First-principles data

[r²SCAN] YSc₂Au₂ in P4/mbm, No. 127: DOS at E_F = 1.23 per eV per atom
[r²SCAN] monoclinic Cu₂SiS₃: m_e* = 0.74 m₀
[r2SCAN+U] MgV3O(PO4)3 in P21/m: net magnetization = 0.10 μB/atom
[HSE06] CuPt-type In₀.₅Ga₀.₅P, antisite P on the Ga sublattice: (2+/+) CTL above the VBM = 0.67 eV, (2+/+) CTL below the CBM = 0.82 eV, (+/0) CTL above the VBM = 0.87 eV, (+/0) CTL below the CBM = 0.61 eV
[mBEEF] BaAl₂SnO₆ in P4/mmm, No. 123: calculated band gap E_g = 0.00 eV
[WC] CaRu₂As₂ (100) surface in I4/mmm, No. 139, 6.2 Å film: work function Φ = 4.21 eV
[DD-RSH-CAM] wurtzite CdSe, Ta-on-Cd substitution (remark: further charges may be stable): (3+/2+) CTL above the VBM = 0.84 eV, (3+/2+) CTL below the CBM = 1.26 eV, (2+/+) CTL above the VBM = 1.22 eV, (2+/+) CTL below the CBM = 0.89 eV
[r²SCAN] Dy2GeTaN5 in Cmc21: splitting of the top two valence bands = 0.05 eV
[LDA] ScSb₃Se₄S₂ in Pm, No. 6 (remark: doubtful): m_e* = 0.32 m₀
[PET-OMAD-S (machine-learned potential)] Ag₂Pb₂S₃ in C2/m, No. 12, on the lattice of Na2Pb2S3: lowest optical phonon frequency at Γ (imaginary shown as negative) = -88.66 cm^-1
[r²SCAN] HfO2 in P42/nmc, -1.2% biaxial strain in the (001) plane: lowest optical phonon frequency at Γ (imaginary shown as negative) = 94.05 cm^-1, directionally averaged lattice thermal conductivity κ_L at room temperature = 5.821 W/(m K), lattice contribution to the thermal conductivity normal to the c axis at room temperature = 6.366 W/(m K), lattice thermal conductivity κ_L along c at room temperature = 4.731 W/(m K), Tr(κ_L)/3 at room temperature with zero isotopic mass variance = 5.827 W/(m K); vs measured: unstrained HfO2 (monoclinic, P21/c): thermal conductivity 1.14 W/(m K); unstrained HfO2 (phase not stated): thermal conductivity 1.7 W/(m K) (298 K, typical insulator ceramic, specific gravity 9.0), thermal conductivity 1.7 W/(m K)
[r2SCAN+rVV10] SrZn₂Sb₂ (01-11) surface in P-3m1, No. 164: E_surf = 0.46 J m-2
[r²SCAN] fresnoite (Ba₂TiSi₂O₈): bulk-to-shear modulus ratio = 2.22, longitudinal sound velocity = 5.73 km/s, transverse speed of sound = 3.04 km/s, Debye velocity = 3.40 km/s, θ_Debye = 413 K, minimum lattice thermal conductivity = 1.1 W/(m K)
[DSH] ScGaN2 in Pmc21, on the lattice of ScAlN2: calculated minimum direct band gap = 2.942 eV
[r2SCAN+rVV10] CrTeS in P3m1, at 600 K: κ-weighted median phonon group velocity for transport along the most conductive direction = 1.6 km/s, median τ of heat-carrying phonons along the κ_max direction = 5.6 ps
[HSE06] RaGa₂GeS₆ in P1, No. 1: calculated smallest direct band-gap energy E_g,dir = 3.82 eV, calculated band-gap energy (incl. SOC) = 3.79 eV, calculated lowest direct bandgap including spin-orbit interaction = 3.79 eV
[r2SCAN+rVV10 with HSE06 band edges] CuHg₂AlSe₄ in I-4, No. 82, Mg-on-Al substitution, in the growth that favours it most: formation energy with the Fermi level at midgap = 0.58 eV
[r2SCAN+U] YCoMnO5 in P21/c: density ρ = 5.66 g/cm³, energy relative to competing phases = 95 meV/atom
[r2SCAN with HSE06 band edges] SrY₂S₄ in Pnma, No. 62, Cl-on-S substitution, site 4c at 0.48 0.25 0.28, in the growth that favours it most: E_f(q = +1, E_F = E_VBM) = -2.18 eV, E_f(q = 0, E_F = E_VBM) = 0.55 eV
[r²SCAN] Ir₂Ge₅ in C2/c, No. 15: interband contribution to ε_2 at 3 eV = 18, interband contribution to ε_2 at 5 eV = 15
[r²SCAN] Pd8In2Se in P4/mmm: plasma frequency ω_p = 3.0 eV, Fermi-surface rms of the electron group velocity = 0.44 ×10⁶ m/s, Fermi-level density of states g(E_F) summed over spin = 0.28 per eV per atom, λ_ep = 0.20, transport electron-phonon coupling constant = 0.19, phonon energy at which the cumulative transport electron-phonon coupling reaches half its total = 12 meV
[r²SCAN] ZrCrB in P4/nmm: net magnetization = 0.00 μB/atom
[LDA] YBiIn₂O₆ in P-3m1, No. 164, 1 + 1 superlattice (remark: doubtful: it includes the strain energy of another functional's geometry): ΔE_f = -2.29 eV per atom
[r2SCAN+rVV10] Ho₆RhBi₂ in P-62m, No. 189: mean atoms-in-molecules (AIM) basin volume for Ho = 21.1 Å³, mean atoms-in-molecules (AIM) basin volume for Rh = 35.0 Å³, mean atoms-in-molecules (AIM) basin volume for Bi = 40.8 Å³